Simulation summary

| formula | symmetry | case | functional | result |
|---|---|---|---|---|
| Ge2 Pt2 Sr1(001) slab | P4/nmm | terminated by half a layer of Sr, with Pt beneath and, on the other side, terminated by half a layer of Sr, with Ge beneath | r²SCAN | average surface energy 1.07 J m-2; mean tensile surface stress τ (in-plane average) 0.0 N/m |
| Ba11In6O3 | I4/mcm | (101) surface, ending in half a plane of Ba over Ba and Ba and, on the other side, ending in half a plane of Ba over Ba and In | r²SCAN | average surface energy 0.54 J m-2; mean tensile surface stress τ (in-plane average) 0.3 N/m |
| MgCu4Sn | F-43m | (110) surface, ending in MgCu2Sn over 2 Cu and, on the other side, ending in 2 Cu over MgCu2Sn | r²SCAN | average surface energy 1.42 J m-2; mean tensile surface stress τ (in-plane average) 0.5 N/m |
| Co1 Cr1 Pt2(001) slab | P4/mmm | terminated by 2 Pt, with CrCo beneath and, on the other side, CrCo-terminated, with 2 Pt beneath | r²SCAN | average surface energy 2.21 J m-2; mean tensile surface stress τ (in-plane average) 1.1 N/m |
| Fe2 Mg3 O7(100) slab | Cmc2_1 | MgO-terminated, with O beneath and, on the other side, O-terminated, with Fe, O and Mg beneath | r2SCAN+U | average surface energy 1.16 J m-2; depth of empty surface states below the conduction band minimum 0.36 eV; mean tensile surface stress τ (in-plane average) 0.7 N/m |
| Ca1 Ga2 S4(001) slab | Fddd | terminated by half a layer of Ca, with S, Ga2S2, S and Ca beneath | r²SCAN | average surface energy 0.53 J m-2; position of filled surface states above the valence band edge 0.33 eV; mean tensile surface stress τ (in-plane average) -0.4 N/m |
| Ba1 Mo2 O12 P3(10-11) slab | R-3c | PO2-terminated, with O beneath and, on the other side, O-terminated, with Mo beneath | r²SCAN | average surface energy 1.13 J m-2; mean tensile surface stress τ (in-plane average) 1.1 N/m |
| In1 Se2 Ta1(10-11) slab | P-6m2 | terminated by half a layer of Se, with Se and Ta beneath and, on the other side, terminated by half a layer of Se, with In beneath | r²SCAN | average surface energy 0.58 J m-2; mean tensile surface stress τ (in-plane average) 0.4 N/m |
| Ba1 Sn2 Zn2(001) slab | P4/nmm | terminated by half a layer of Ba, with Sn beneath and, on the other side, terminated by half a layer of Ba, with Zn beneath | r²SCAN | average surface energy 0.94 J m-2; mean tensile surface stress τ (in-plane average) 0.4 N/m |
| Ir2 Sc1 Y1(100) slab | P4/mmm | YSc-terminated, with 2 Ir beneath and, on the other side, terminated by 2 Ir, with YSc beneath | r²SCAN | average surface energy 2.40 J m-2; mean tensile surface stress τ (in-plane average) -0.2 N/m |
| Ga3 Pt5(110) slab | Cmmm | Pt-terminated, with PtGa beneath and, on the other side, Ga-terminated, with 2 Pt beneath | r²SCAN | average surface energy 1.33 J m-2; mean tensile surface stress τ (in-plane average) 0.9 N/m |
| Co1 Cr3(100) slab | Pm-3n | Cr-terminated, with Cr2Co beneath and, on the other side, Cr2Co-terminated, with Cr beneath | r²SCAN | average surface energy 2.60 J m-2; mean tensile surface stress τ (in-plane average) -1.3 N/m |
| PdPtAgZn | P4mm | (100) surface, ending in PdPt over AgZn and, on the other side, ending in AgZn over PdPt | r²SCAN | average surface energy 1.65 J m-2; mean tensile surface stress τ (in-plane average) 0.9 N/m |
| C1 Nd1 Rh3(100) slab | Pm-3m | NdRh-terminated, with Rh2C beneath and, on the other side, Rh2C-terminated, with NdRh beneath | r²SCAN | average surface energy 1.71 J m-2; mean tensile surface stress τ (in-plane average) 3.7 N/m |
| Mn1 Nb1 Si1(11-21) slab | P-62m | terminated by 2 Si, with 2 Nb beneath and, on the other side, MnSi-terminated, with Nb beneath | r²SCAN | average surface energy 2.23 J m-2; mean tensile surface stress τ (in-plane average) 1.4 N/m |
| Ba4 Hf3 O12 Ti1(111) slab | Amm2 | HfO-terminated, with O beneath and, on the other side, BaO-terminated, with HfO2, BaO and 2 O beneath | r²SCAN | average surface energy 1.42 J m-2; mean tensile surface stress τ (in-plane average) 1.3 N/m |
| Cu1 O6 Pt1 Sr3(001) slab | C2/c | Sr-terminated, with O beneath and, on the other side, O-terminated, with SrCu beneath | r²SCAN | average surface energy 1.31 J m-2; position of filled surface states above the valence band edge 0.22 eV; depth of empty surface states below the conduction band minimum 0.76 eV; mean tensile surface stress τ (in-plane average) 0.9 N/m |
| Ag1 Ga1 Hg2 S4(110) slab | I-42m | S-terminated, with 2 Hg beneath and, on the other side, AgGaS2-terminated, with S beneath | r²SCAN | average surface energy 0.35 J m-2; mean tensile surface stress τ (in-plane average) 0.4 N/m |
| Bi1 Ca2(101) slab | I4/mmm | Ca-terminated, with Ca and Bi beneath and, on the other side, Ca-terminated, with Bi beneath | r2SCAN+rVV10 | average surface energy 0.74 J m-2; mean tensile surface stress τ (in-plane average) 0.2 N/m |
| Cu1 In1 Si1 Te4(001) slab | I-4 | terminated by half a layer of Te, with CuIn beneath and, on the other side, terminated by half a layer of Te, with Si beneath | r2SCAN+rVV10 | average surface energy 0.64 J m-2; depth of empty surface states below the conduction band minimum 0.57 eV; mean tensile surface stress τ (in-plane average) 0.7 N/m |
| Al3 Ge2 Ni1 Sc3(0001) slab | P-62m | Sc3Ni-terminated, with Al3Ge2 beneath and, on the other side, Al3Ge2-terminated, with Sc3Ni beneath | r²SCAN | average surface energy 1.93 J m-2; mean tensile surface stress τ (in-plane average) 2.1 N/m |
| CsCl-type SmCd | Pm-3m | (111) surface, ending in Sm over Cd and, on the other side, ending in Cd over Sm | r²SCAN | average surface energy 1.09 J m-2; mean tensile surface stress τ (in-plane average) 0.7 N/m |
| Al3 C3 Cr4 Sc2(110) slab | C2/c | C-terminated, with Sc beneath and, on the other side, Sc-terminated, with Al beneath | r²SCAN | average surface energy 2.31 J m-2; mean tensile surface stress τ (in-plane average) 0.8 N/m |
| Al3 Mn1 Ni2(001) slab | P4/mmm | Ni-terminated, with Al and Ni beneath and, on the other side, Al-terminated, with Mn beneath | r²SCAN | average surface energy 2.52 J m-2; mean tensile surface stress τ (in-plane average) 1.9 N/m |
| Ag1 Au2 Mg2 Sc2 Zn1(101) slab | P-4m2 | AgZn-terminated, with 2 Sc beneath and, on the other side, terminated by 2 Mg, with 2 Au beneath | r²SCAN | average surface energy 1.26 J m-2; mean tensile surface stress τ (in-plane average) 0.8 N/m |
| Ge1 Hf2(110) slab | I4/mcm | terminated by 2 Hf, with Hf beneath and, on the other side, Hf-terminated, with 2 Ge beneath | r²SCAN | average surface energy 2.54 J m-2; mean tensile surface stress τ (in-plane average) 1.2 N/m |
| Ta3Ge | I-4 | (101) surface, ending in Ge over Ta and Ta | r²SCAN | average surface energy 2.55 J m-2; mean tensile surface stress τ (in-plane average) 3.4 N/m |
| TaMnGe | P-62m | (0001) surface, ending in Mn3Ge2 over Ta3Ge and, on the other side, ending in Ta3Ge over Mn3Ge2 | r²SCAN | average surface energy 2.35 J m-2; mean tensile surface stress τ (in-plane average) 2.4 N/m |
| In2 Mn1 O6 Sn1(11-20) slab | R3 | O-terminated, with 2 O beneath and, on the other side, O-terminated, with O, O and MnIn2Sn beneath | r2SCAN+U | average surface energy 1.43 J m-2; position of filled surface states above the valence band edge 0.40 eV; mean tensile surface stress τ (in-plane average) 1.8 N/m |
| Al1 Ba2 O6 Sb1(100) slab | Fm-3m | AlSbO4-terminated, with Ba2O2 beneath and, on the other side, Ba2O2-terminated, with AlSbO4 beneath | r²SCAN | average surface energy 1.25 J m-2; position of filled surface states above the valence band edge 0.67 eV; depth of empty surface states below the conduction band minimum 0.80 eV; mean tensile surface stress τ (in-plane average) 2.7 N/m |
| Cu2 S1 Se3 Si1 Zn1(110) slab | Cm | terminated by half a layer of Se, with Zn beneath and, on the other side, terminated by half a layer of Se, with Cu beneath | r²SCAN | average surface energy 0.57 J m-2; depth of empty surface states below the conduction band minimum 0.47 eV; mean tensile surface stress τ (in-plane average) 0.0 N/m |
| ordered GeTe0.8S0.2(010) slab | Imm2 | GeS-terminated, with Ge beneath and, on the other side, Ge-terminated, with Te beneath | r2SCAN+rVV10 | average surface energy 0.23 J m-2; mean tensile surface stress τ (in-plane average) -0.3 N/m |